At the r2SCAN+U level, Bi6Zn3Fe4O24 (space group P-1) shows a magnetic moment of 0.00 μB per formula unit.

According to r2SCAN, orthorhombic Nb3Co8Al (space group #47) (remark: doubtful; another spin order may be lower) has a net magnetic moment of 1.32 μB per formula unit.

At the r2SCAN level, orthorhombic ScNiAl (space group #63) shows a magnetic moment of 0.00 μB/formula unit.

According to r2SCAN, hexagonal SmCuGe (space group #194) (remark: 4f moments left out) has a total magnetic moment of 0.00 μB/formula unit.